Simulation summary

At the DFT (r2SCAN) level, Sc7BiO4Se8 in I4mm, No. 107 shows a heat of formation of -2.23 eV atom⁻¹. At the PET-OMat-S (machine-learned potential) level, Ba2NiGe in R3m shows a heat of formation of -0.35 eV atom⁻¹.